{"formula": "K₄Na₂TeO₆", "sg": "P2₁/c", "case": "valence-band holes", "xc": "HSE06 with spin–orbit coupling", "remark": "The holes are so heavy that they may hop rather than move in bands, which the calculation assumes", "Seebeck coefficient (1e+18 cm⁻³ doping, 900 K) [uV/K]": 854, "Seebeck coefficient (1e+19 cm⁻³ doping, 900 K) [uV/K]": 656, "Seebeck coefficient (1e+20 cm⁻³ doping, 900 K) [uV/K]": 458, "Seebeck coefficient (1e+21 cm⁻³ doping, 900 K) [uV/K]": 259}
{"formula": "Ba₂Mg₂P₃", "sg": "C2/m", "case": "electrons in the conduction band", "xc": "HSE06 with spin–orbit coupling", "Seebeck coefficient (1e+18 cm⁻³ doping, 900 K) [uV/K]": -489, "Seebeck coefficient (1e+19 cm⁻³ doping, 900 K) [uV/K]": -430, "Seebeck coefficient (1e+20 cm⁻³ doping, 900 K) [uV/K]": -234, "Seebeck coefficient (1e+21 cm⁻³ doping, 900 K) [uV/K]": -63}
{"formula": "Li₂NiO₃", "sg": "C2/m", "case": "electrons in the conduction band", "xc": "r2SCAN+U with spin–orbit coupling", "Seebeck coefficient (1e+18 cm⁻³ doping, 900 K) [uV/K]": -830, "Seebeck coefficient (1e+19 cm⁻³ doping, 900 K) [uV/K]": -634, "Seebeck coefficient (1e+20 cm⁻³ doping, 900 K) [uV/K]": -437, "Seebeck coefficient (1e+21 cm⁻³ doping, 900 K) [uV/K]": -247}
{"formula": "Y₄N₂SeS₂", "sg": "C2/m", "case": "electrons in the conduction band", "xc": "HSE06 with spin–orbit coupling", "Seebeck coefficient (1e+18 cm⁻³ doping, 900 K) [uV/K]": -664, "Seebeck coefficient (1e+19 cm⁻³ doping, 900 K) [uV/K]": -466, "Seebeck coefficient (1e+20 cm⁻³ doping, 900 K) [uV/K]": -268, "Seebeck coefficient (1e+21 cm⁻³ doping, 900 K) [uV/K]": -78}
{"formula": "BaLa₂O₄", "sg": "Fd3̄m", "case": "electrons in the conduction band", "xc": "r2SCAN with spin–orbit coupling", "Seebeck coefficient (1e+18 cm⁻³ doping, 900 K) [uV/K]": -594, "Seebeck coefficient (1e+19 cm⁻³ doping, 900 K) [uV/K]": -398, "Seebeck coefficient (1e+20 cm⁻³ doping, 900 K) [uV/K]": -222, "Seebeck coefficient (1e+21 cm⁻³ doping, 900 K) [uV/K]": -117}
{"formula": "tetragonal ADA (NH₆AsO₄)", "case": "electrons in the conduction band", "xc": "r2SCAN with spin–orbit coupling", "Seebeck coefficient (1e+18 cm⁻³ doping, 900 K) [uV/K]": -555, "Seebeck coefficient (1e+19 cm⁻³ doping, 900 K) [uV/K]": -358, "Seebeck coefficient (1e+20 cm⁻³ doping, 900 K) [uV/K]": -173}
{"formula": "Cd₈Te₇Se", "sg": "F4̄3m", "case": "electrons in the conduction band", "xc": "HSE06 with spin–orbit coupling", "Seebeck coefficient (1e+18 cm⁻³ doping, 900 K) [uV/K]": -360, "Seebeck coefficient (1e+19 cm⁻³ doping, 900 K) [uV/K]": -178, "Seebeck coefficient (1e+20 cm⁻³ doping, 900 K) [uV/K]": -63}
{"formula": "AsSeS", "sg": "C2/m", "case": "electrons in the conduction band", "xc": "HSE06 with spin–orbit coupling", "Seebeck coefficient (1e+18 cm⁻³ doping, 900 K) [uV/K]": -196, "Seebeck coefficient (1e+19 cm⁻³ doping, 900 K) [uV/K]": -355, "Seebeck coefficient (1e+20 cm⁻³ doping, 900 K) [uV/K]": -197, "Seebeck coefficient (1e+21 cm⁻³ doping, 900 K) [uV/K]": -72}